[r²SCAN+rVV10] Ca2In2S5 [P-3m1, no. 164], at 600 K: grain-interior phonon thermal conductivity parallel to a at 100 nm grain size = 3.8 W/m·K, lattice thermal conductivity κL of an individual 100 nm crystallite along the b axis = 3.8 W/m·K, lattice thermal conductivity along the c axis within a single 100 nm grain = 0.65 W/m·K
[r2SCAN meta-GGA] Ba3Al2ZrO8 [P-3m1, no. 164]: hole eff. mass (ab plane) = 4.3 m0, m*h,∥c = 5.0 m0
[TM] WAl12 [Im-3], Pb substituting for Al, 1 in 24 (remark: doubtful: it includes the strain energy of another functional's geometry): ΔE_sub = 1.30 eV
[HSE06+SOC] Ta3O7F [Cmmm], holes: Seebeck coefficient S at T = 900 K and doping concentration 1e+18 cm⁻³ = 798 μV K⁻¹, Seebeck coefficient S at T = 900 K and doping concentration 1e+19 cm⁻³ = 600 μV K⁻¹, Seebeck coefficient S at T = 900 K and doping concentration 1e+20 cm⁻³ = 402 μV K⁻¹, Seebeck coefficient S at T = 900 K and doping concentration 1e+21 cm⁻³ = 207 μV K⁻¹
[r2SCAN meta-GGA] Y3Zn2Ge4 [C2/m]: N(EF) = 0.36 per eV per atom
[r2SCAN meta-GGA] MnNiAs [Pnma], (111) surface: E_surf = 1.05 J/m^2
[r2SCAN meta-GGA] Pu3Co [Cmcm, no. 63]: G-modulus = 22.2 GPa, Young modulus = 57.4 GPa, Poisson ratio = 0.29, density = 14 g cm⁻³, bulk modulus (K) = 45.4 GPa, A^U = 0.24 [measured: density 14.76 g/cm³ (orthorhombic, X-ray density)]
[r²SCAN+rVV10] CsEuHgTe3 [Cmcm, no. 63]: normalized first moment of the occupied Hg 5d projected density of states about EF = -6.72 eV, Te 5s orbital occupancy per atom = 1.8, normalized first moment of the occupied Te 5s projected density of states about EF = -10.33 eV, Te 5p orbital occupancy per atom = 4.7, normalized first moment of the occupied Te 5p projected density of states about EF = -1.45 eV
[r2SCAN meta-GGA] LaInO3 (lanthanum indate) [P63cm, no. 185] (remark: signs depend on the cell's orientation): Pockels coefficient r33 = -1.42 pm/V, Pockels coefficient r13 = 0.51 pm/V, Pockels coefficient r51 = 0.31 pm/V
[r2SCAN meta-GGA] Fe5Pd6Pt [Immm]: ρλ along the worst axis = 14.4 ×10⁻¹⁶ Ω m², transport spin polarisation = 70 %
[r²SCAN+D3(BJ)] KLu2NbO6 [R3, no. 146] (remark: doubtful: it includes the strain energy of another functional's geometry): ΔEf = -3.27 eV atom⁻¹
[r²SCAN+rVV10] C16H20Cl2NiO10 [P-1]: average electron effective mass = 30.00 m0